First-principles data

Formula & Space group & Method & Volume of the unit cell [Å³] & Number of atoms in the cell & Volume per atom [Å³] \\
\hline
YNiMn2O6 & Immm & DFT-r2SCAN & 405.6 & 40 & 10.14 \\